Calculated properties

Task: estimate the r²SCAN result for tetragonal barium actinium zinc oxide (BaAc2ZnO5) (space group I4/mcm).
Answer: nearest-neighbour bond length d(Zn–O) 1.96 Å, nearest-neighbour bond length d(Ac–O) 2.43 Å and nearest-neighbour bond length d(Ba–O) 2.92 Å

Task: estimate the r2SCAN+rVV10 result for trigonal rubidium strontium copper chloride (Rb3SrCu2Cl9) (space group P-3m1).
Answer: nearest-neighbour bond length d(Cu–Cl) 2.39 Å, nearest-neighbour bond length d(Sr–Cl) 2.78 Å and nearest-neighbour bond length d(Rb–Cl) 3.47 Å

Q: What does r2SCAN+U give for triclinic nickel vanadium oxide (NiV9O15) (space group P-1)?
A: The nearest-neighbour bond length d(V–O) is 1.89 Å and the nearest-neighbour bond length d(Ni–O) is 2.01 Å.

Task: estimate the r2SCAN+rVV10 result for monoclinic BaS4SiSr (space group P2_1/m).
Answer: nearest-neighbour bond length d(Si–S) 2.12 Å, nearest-neighbour bond length d(Sr–S) 2.97 Å and nearest-neighbour bond length d(Ba–S) 3.19 Å

Task: estimate the r²SCAN result for orthorhombic Hf6Zn5Al intermetallic (space group Immm).
Answer: nearest-neighbour bond length d(Hf–Zn) 2.83 Å and nearest-neighbour bond length d(Hf–Al) 2.87 Å

Q: What does r²SCAN give for tetragonal Ni3RhPt2 intermetallic (space group P4/mmm)?
A: The nearest-neighbour bond length d(Ni–Rh) is 2.58 Å and the nearest-neighbour bond length d(Ni–Pt) is 2.61 Å.

Task: estimate the r2SCAN+rVV10 result for Rb6SeI2Br2 (space group C2/m).
Answer: nearest-neighbour bond length d(Rb–Se) 3.25 Å, nearest-neighbour bond length d(Rb–Br) 3.39 Å and nearest-neighbour bond length d(Rb–I) 3.68 Å

Task: estimate the r²SCAN result for PbRe2O6 (space group R-3m).
Answer: nearest-neighbour bond length d(Re–O) 1.88 Å and nearest-neighbour bond length d(Pb–O) 2.32 Å

Q: What does r²SCAN give for AgIn3 (space group P4/mmm)?
A: The nearest-neighbour bond length d(Ag–In) is 3.01 Å and the smallest indium–indium separation d_min is 3.25 Å.

Task: estimate the r²SCAN result for triclinic praseodymium rhodium neptunium oxide (Pr2RhNpO8) (space group P-1).
Answer: nearest-neighbour bond length d(Np–O) 1.95 Å, nearest-neighbour bond length d(Rh–O) 1.97 Å and nearest-neighbour bond length d(Pr–O) 2.37 Å

Q: What does r²SCAN give for monoclinic Sc2Zn3Al3 intermetallic (space group Pm)?
A: The smallest aluminum–aluminum separation d_min is 2.76 Å, the nearest-neighbour bond length d(Zn–Al) is 2.76 Å and the nearest-neighbour bond length d(Sc–Zn) is 2.82 Å.

Q: What does r²SCAN give for orthorhombic GeS2Sc3 (space group Immm)?
A: The nearest-neighbour bond length d(Sc–Ge) is 2.66 Å and the nearest-neighbour bond length d(Sc–S) is 2.66 Å.

Q: What does r2SCAN+rVV10 give for monoclinic Ba6PSb2 (space group P2_1/c)?
A: The nearest-neighbour bond length d(Ba–P) is 3.04 Å and the nearest-neighbour bond length d(Ba–Sb) is 3.50 Å.

Q: What does r²SCAN give for trigonal BaO8P2Zr (space group P-3m1)?
A: The nearest-neighbour bond length d(P–O) is 1.50 Å, the nearest-neighbour bond length d(Zr–O) is 2.07 Å and the nearest-neighbour bond length d(Ba–O) is 2.94 Å.

Q: What does r2SCAN+rVV10 give for rhombohedral H3IS (space group R3m)?
A: The nearest-neighbour bond length d(H–S) is 1.40 Å and the nearest-neighbour bond length d(H–I) is 2.43 Å.

Q: What does r2SCAN+rVV10 give for trigonal sodium thallium rhenium bromide (NaTlReBr6) (space group P-31c)?
A: The nearest-neighbour bond length d(Re–Br) is 2.52 Å, the nearest-neighbour bond length d(Na–Br) is 2.92 Å and the nearest-neighbour bond length d(Tl–Br) is 3.22 Å.

Task: estimate the r²SCAN result for tetragonal barium gold gallium germanide (Ba2AuGa3Ge4) (space group P-4m2).
Answer: nearest-neighbour bond length d(Ga–Ge) 2.58 Å, nearest-neighbour bond length d(Au–Ge) 2.69 Å and nearest-neighbour bond length d(Ba–Au) 3.47 Å

Task: estimate the r²SCAN result for Ba14Rh3Au6 (space group Cm).
Answer: nearest-neighbour bond length d(Ba–Rh) 2.85 Å and nearest-neighbour bond length d(Ba–Au) 3.17 Å

Task: estimate the r²SCAN result for Ti4VB6 (space group Cmmm).
Answer: smallest boron–boron separation d_min 1.72 Å, nearest-neighbour bond length d(Ti–B) 2.30 Å and nearest-neighbour bond length d(V–B) 2.37 Å

Task: estimate the r²SCAN result for rhombohedral barium actinium niobium oxide (Ba2AcNbO6) (space group R-3).
Answer: nearest-neighbour bond length d(Nb–O) 2.01 Å, nearest-neighbour bond length d(Ac–O) 2.47 Å and nearest-neighbour bond length d(Ba–O) 2.69 Å

Q: What does r²SCAN give for monoclinic Ac2As2AuO (space group C2/m)?
A: The smallest arsenic–arsenic separation d_min is 2.46 Å, the nearest-neighbour bond length d(Ac–O) is 2.53 Å and the nearest-neighbour bond length d(Au–As) is 2.54 Å.

Task: estimate the r2SCAN+U result for monoclinic Fe2(OH)3Cl (ferrous hydroxychloride) (space group P2_1/c).
Answer: nearest-neighbour bond length d(O–H) 0.97 Å, nearest-neighbour bond length d(Fe–O) 2.04 Å and nearest-neighbour bond length d(H–Cl) 2.29 Å

Task: estimate the r2SCAN+rVV10 result for rhombohedral yttrium silver hafnium telluride (Y3Ag3HfTe8) (space group R-3m).
Answer: nearest-neighbour bond length d(Hf–Te) 2.93 Å, nearest-neighbour bond length d(Ag–Te) 3.02 Å and nearest-neighbour bond length d(Y–Te) 3.07 Å

Q: What does r²SCAN give for triclinic HgO8RhS2 (space group P-1)?
A: The nearest-neighbour bond length d(S–O) is 1.44 Å, the nearest-neighbour bond length d(Rh–O) is 2.02 Å and the nearest-neighbour bond length d(Hg–O) is 2.67 Å.